{"compound": "ZnInSbF₆", "space_group": "P3", "method": "r2SCAN+rVV10", "bulk over shear modulus": 2.42, "longitudinal sound speed [km/s]": 2.56, "transverse sound speed [km/s]": 1.32, "mean sound speed [km/s]": 1.48, "Debye temperature [K]": 174, "minimum lattice thermal conductivity [W/(m K)]": 0.45}
{"compound": "Zr₅Sn₃C", "space_group": "P6₃/mcm", "method": "r2SCAN", "remark": "metallic, and in good metals electrons carry most of the heat", "bulk over shear modulus": 1.58, "longitudinal sound speed [km/s]": 5.44, "transverse sound speed [km/s]": 3.19, "mean sound speed [km/s]": 3.53, "Debye temperature [K]": 386, "minimum lattice thermal conductivity [W/(m K)]": 0.88}
{"compound": "Ca₃Rh₃Zn", "space_group": "Cmcm", "method": "r2SCAN", "remark": "metallic, and in good metals electrons carry most of the heat", "bulk over shear modulus": 2.24, "longitudinal sound speed [km/s]": 4.47, "transverse sound speed [km/s]": 2.36, "mean sound speed [km/s]": 2.64, "Debye temperature [K]": 285, "minimum lattice thermal conductivity [W/(m K)]": 0.67}
{"compound": "Ti15VO24", "space_group": "P1", "method": "r2SCAN+U", "bulk over shear modulus": 2.61, "longitudinal sound speed [km/s]": 8.12, "transverse sound speed [km/s]": 4.09, "mean sound speed [km/s]": 4.59, "Debye temperature [K]": 619, "minimum lattice thermal conductivity [W/(m K)]": 1.9}
{"compound": "CaMg₂Cl₆·12H₂O", "space_group": "R3̄", "method": "r2SCAN+rVV10", "bulk over shear modulus": 4.50, "longitudinal sound speed [km/s]": 3.46, "transverse sound speed [km/s]": 1.43, "mean sound speed [km/s]": 1.62, "Debye temperature [K]": 217, "minimum lattice thermal conductivity [W/(m K)]": 0.71}
{"compound": "LaSnF₇", "space_group": "P2₁/c", "method": "r2SCAN", "bulk over shear modulus": 1.57, "longitudinal sound speed [km/s]": 4.05, "transverse sound speed [km/s]": 2.38, "mean sound speed [km/s]": 2.64, "Debye temperature [K]": 309, "minimum lattice thermal conductivity [W/(m K)]": 0.76}
{"compound": "Pd₃PtBi₂", "space_group": "Immm", "method": "r2SCAN", "remark": "metallic, and in good metals electrons carry most of the heat", "bulk over shear modulus": 5.59, "longitudinal sound speed [km/s]": 3.35, "transverse sound speed [km/s]": 1.27, "mean sound speed [km/s]": 1.44, "Debye temperature [K]": 160, "minimum lattice thermal conductivity [W/(m K)]": 0.46}
{"compound": "EuFe₂P₂", "space_group": "I4/mmm", "method": "r2SCAN", "remark": "metallic, and in good metals electrons carry most of the heat", "bulk over shear modulus": 1.41, "longitudinal sound speed [km/s]": 4.51, "transverse sound speed [km/s]": 2.72, "mean sound speed [km/s]": 3.01, "Debye temperature [K]": 352, "minimum lattice thermal conductivity [W/(m K)]": 0.85}
{"compound": "ScCoRhSi₂", "space_group": "I4̄m2", "method": "r2SCAN", "remark": "metallic, and in good metals electrons carry most of the heat", "bulk over shear modulus": 1.87, "longitudinal sound speed [km/s]": 6.99, "transverse sound speed [km/s]": 3.90, "mean sound speed [km/s]": 4.35, "Debye temperature [K]": 531, "minimum lattice thermal conductivity [W/(m K)]": 1.4}
{"compound": "BeAl₂O₄", "space_group": "Pnma", "observed": "longitudinal speed of sound 11.011 km/s (olivine, 298 K, Hill average from single-crystal constants, ultrasonic pulse), transverse speed of sound 6.529 km/s (olivine, 298 K, Hill average from single-crystal constants, ultrasonic pulse), Debye temperature 1072.1 K (olivine, 298 K, from elastic constants, ultrasonic pulse)", "method": "r2SCAN", "bulk over shear modulus": 1.44, "longitudinal sound speed [km/s]": 11.1, "transverse sound speed [km/s]": 6.64, "mean sound speed [km/s]": 7.35, "Debye temperature [K]": 1088, "minimum lattice thermal conductivity [W/(m K)]": 3.4}
{"compound": "Ca₂Rh₅Ga₄", "space_group": "Fmmm", "method": "r2SCAN", "remark": "metallic, and in good metals electrons carry most of the heat", "bulk over shear modulus": 2.65, "longitudinal sound speed [km/s]": 4.83, "transverse sound speed [km/s]": 2.42, "mean sound speed [km/s]": 2.71, "Debye temperature [K]": 307, "minimum lattice thermal conductivity [W/(m K)]": 0.78}
{"compound": "Y4SbTe3", "space_group": "I4/mmm", "method": "r2SCAN+rVV10", "remark": "metallic, and in good metals electrons carry most of the heat", "bulk over shear modulus": 2.08, "longitudinal sound speed [km/s]": 4.24, "transverse sound speed [km/s]": 2.30, "mean sound speed [km/s]": 2.56, "Debye temperature [K]": 248, "minimum lattice thermal conductivity [W/(m K)]": 0.52}
{"compound": "TiNi₄Ir", "space_group": "C2/m", "method": "r2SCAN", "remark": "metallic, and in good metals electrons carry most of the heat", "bulk over shear modulus": 2.51, "longitudinal sound speed [km/s]": 5.66, "transverse sound speed [km/s]": 2.89, "mean sound speed [km/s]": 3.24, "Debye temperature [K]": 423, "minimum lattice thermal conductivity [W/(m K)]": 1.2}
{"compound": "Dy₂O₂(SO₄)", "space_group": "C2/c", "method": "r2SCAN", "bulk over shear modulus": 2.50, "longitudinal sound speed [km/s]": 5.43, "transverse sound speed [km/s]": 2.77, "mean sound speed [km/s]": 3.11, "Debye temperature [K]": 408, "minimum lattice thermal conductivity [W/(m K)]": 1.2}
{"compound": "ZnMn₃O₇", "space_group": "R3̄", "method": "r2SCAN+U+rVV10", "bulk over shear modulus": 2.35, "longitudinal sound speed [km/s]": 6.18, "transverse sound speed [km/s]": 3.22, "mean sound speed [km/s]": 3.60, "Debye temperature [K]": 489, "minimum lattice thermal conductivity [W/(m K)]": 1.5}
{"compound": "Sc₄Au₃Sn", "space_group": "R3̄m", "method": "r2SCAN", "remark": "metallic, and in good metals electrons carry most of the heat", "bulk over shear modulus": 3.33, "longitudinal sound speed [km/s]": 3.69, "transverse sound speed [km/s]": 1.71, "mean sound speed [km/s]": 1.93, "Debye temperature [K]": 210, "minimum lattice thermal conductivity [W/(m K)]": 0.53}
{"compound": "Cu2CdGeSeS3", "space_group": "Cm", "method": "r2SCAN", "bulk over shear modulus": 2.59, "longitudinal sound speed [km/s]": 4.76, "transverse sound speed [km/s]": 2.40, "mean sound speed [km/s]": 2.69, "Debye temperature [K]": 293, "minimum lattice thermal conductivity [W/(m K)]": 0.71}
{"compound": "PbO2", "space_group": "P21/m", "method": "r2SCAN+rVV10", "bulk over shear modulus": 1.84, "longitudinal sound speed [km/s]": 2.43, "transverse sound speed [km/s]": 1.36, "mean sound speed [km/s]": 1.52, "Debye temperature [K]": 176, "minimum lattice thermal conductivity [W/(m K)]": 0.44}
{"compound": "CaFeP₂O₇", "space_group": "P1̄", "method": "r2SCAN+U", "bulk over shear modulus": 2.20, "longitudinal sound speed [km/s]": 6.15, "transverse sound speed [km/s]": 3.27, "mean sound speed [km/s]": 3.66, "Debye temperature [K]": 472, "minimum lattice thermal conductivity [W/(m K)]": 1.3}
{"compound": "SbAs", "space_group": "R3m", "method": "r2SCAN+rVV10", "bulk over shear modulus": 1.49, "longitudinal sound speed [km/s]": 3.65, "transverse sound speed [km/s]": 2.17, "mean sound speed [km/s]": 2.40, "Debye temperature [K]": 242, "minimum lattice thermal conductivity [W/(m K)]": 0.51}
{"compound": "EuIrAl4Si2", "space_group": "P4/mmm", "method": "r2SCAN", "remark": "metallic, and in good metals electrons carry most of the heat", "bulk over shear modulus": 1.85, "longitudinal sound speed [km/s]": 5.50, "transverse sound speed [km/s]": 3.08, "mean sound speed [km/s]": 3.43, "Debye temperature [K]": 389, "minimum lattice thermal conductivity [W/(m K)]": 0.94}
{"compound": "Ba₄Au₃Al", "space_group": "Pmm2", "method": "r2SCAN", "remark": "metallic, and in good metals electrons carry most of the heat", "bulk over shear modulus": 2.54, "longitudinal sound speed [km/s]": 2.48, "transverse sound speed [km/s]": 1.26, "mean sound speed [km/s]": 1.41, "Debye temperature [K]": 129, "minimum lattice thermal conductivity [W/(m K)]": 0.26}
{"compound": "CrV₂Se₆", "space_group": "C2/m", "method": "r2SCAN+rVV10", "remark": "metallic, and in good metals electrons carry most of the heat", "bulk over shear modulus": 1.90, "longitudinal sound speed [km/s]": 3.39, "transverse sound speed [km/s]": 1.89, "mean sound speed [km/s]": 2.10, "Debye temperature [K]": 227, "minimum lattice thermal conductivity [W/(m K)]": 0.53}
{"compound": "YNiRuGa2", "space_group": "I-4m2", "method": "r2SCAN", "remark": "metallic, and in good metals electrons carry most of the heat", "bulk over shear modulus": 2.75, "longitudinal sound speed [km/s]": 4.90, "transverse sound speed [km/s]": 2.43, "mean sound speed [km/s]": 2.72, "Debye temperature [K]": 315, "minimum lattice thermal conductivity [W/(m K)]": 0.82}
{"compound": "Sr₂Ni₂Sn₂N", "space_group": "C2/m", "method": "r2SCAN", "remark": "metallic, and in good metals electrons carry most of the heat", "bulk over shear modulus": 2.07, "longitudinal sound speed [km/s]": 3.67, "transverse sound speed [km/s]": 1.99, "mean sound speed [km/s]": 2.22, "Debye temperature [K]": 237, "minimum lattice thermal conductivity [W/(m K)]": 0.55}
{"compound": "FeCo3", "space_group": "P-1", "method": "r2SCAN", "remark": "metallic, and in good metals electrons carry most of the heat", "bulk over shear modulus": 1.82, "longitudinal sound speed [km/s]": 6.35, "transverse sound speed [km/s]": 3.58, "mean sound speed [km/s]": 3.98, "Debye temperature [K]": 530, "minimum lattice thermal conductivity [W/(m K)]": 1.5}
{"compound": "Au₅ZnSb", "space_group": "P4/mmm", "method": "r2SCAN", "remark": "metallic, and in good metals electrons carry most of the heat", "bulk over shear modulus": 5.61, "longitudinal sound speed [km/s]": 3.13, "transverse sound speed [km/s]": 1.19, "mean sound speed [km/s]": 1.35, "Debye temperature [K]": 149, "minimum lattice thermal conductivity [W/(m K)]": 0.43}
{"compound": "RhPd₆Au", "space_group": "P4/mmm", "method": "r2SCAN", "remark": "metallic, and in good metals electrons carry most of the heat", "bulk over shear modulus": 2.99, "longitudinal sound speed [km/s]": 4.57, "transverse sound speed [km/s]": 2.20, "mean sound speed [km/s]": 2.47, "Debye temperature [K]": 297, "minimum lattice thermal conductivity [W/(m K)]": 0.81}
{"compound": "Pd2Te3", "space_group": "R-3m", "method": "r2SCAN+rVV10", "remark": "metallic, and in good metals electrons carry most of the heat", "bulk over shear modulus": 2.34, "longitudinal sound speed [km/s]": 3.52, "transverse sound speed [km/s]": 1.83, "mean sound speed [km/s]": 2.05, "Debye temperature [K]": 213, "minimum lattice thermal conductivity [W/(m K)]": 0.49}
{"compound": "C₁₆H₁₈Cs₂N₄O₁₂V₂", "space_group": "P1̄", "method": "r2SCAN+rVV10", "bulk over shear modulus": 2.30, "longitudinal sound speed [km/s]": 3.57, "transverse sound speed [km/s]": 1.87, "mean sound speed [km/s]": 2.10, "Debye temperature [K]": 282, "minimum lattice thermal conductivity [W/(m K)]": 0.83}
{"compound": "Ca3Ni2Si4O14", "space_group": "C2/c", "method": "r2SCAN+U", "bulk over shear modulus": 2.28, "longitudinal sound speed [km/s]": 6.82, "transverse sound speed [km/s]": 3.59, "mean sound speed [km/s]": 4.01, "Debye temperature [K]": 531, "minimum lattice thermal conductivity [W/(m K)]": 1.5}
{"compound": "Li2FeSiO4", "space_group": "P21/c", "method": "r2SCAN+U", "bulk over shear modulus": 2.07, "longitudinal sound speed [km/s]": 6.99, "transverse sound speed [km/s]": 3.78, "mean sound speed [km/s]": 4.22, "Debye temperature [K]": 575, "minimum lattice thermal conductivity [W/(m K)]": 1.7}